DFT results

ordered Mg0.5Cd0.5O (R3m, #160) | DFT-LDA (remark: doubtful: it includes the strain energy of another functional's geometry) | energy per atom referenced to the R-3m structure: 99.34 meV/atom